DFT results

## NbCoAl5 (P4/mmm)
DFT-r2SCAN results
E above hull: 93 meV atom⁻¹
cohesive energy of the solid: 4.53 eV/atom
total DOS at the Fermi energy: 0.43 per eV per atom
unrenormalized Sommerfeld coefficient γ0: 7.07 mJ/(mol K²)
mass density: 4.48 g/cm3